With r2SCAN+rVV10, we obtain for triclinic KC$_{6}$O$_{3}$NH$_{2}$Cl$_{2}$ [P$\bar{1}$] a K/G of 2.34, a longitudinal wave speed c$_{L}$ of 3.12 km s⁻¹, a transverse speed of sound of 1.63 km s⁻¹, a mean acoustic wave velocity of 1.82 km s⁻¹, a Θ$_{D}$ of 227 K and a κ$_{min}$ of 0.62 W/m-K.
With DFT (r2SCAN), we obtain for orthorhombic Pd$_{5}$Mg$_{2}$As [Pbam] (remark: metallic, and in good metals electrons carry most of the heat) a K/G of 3.27, a longitudinal wave speed c$_{L}$ of 4.64 km s⁻¹, a transverse speed of sound of 2.16 km s⁻¹, a mean acoustic wave velocity of 2.43 km s⁻¹, a Θ$_{D}$ of 293 K and a κ$_{min}$ of 0.81 W/m-K.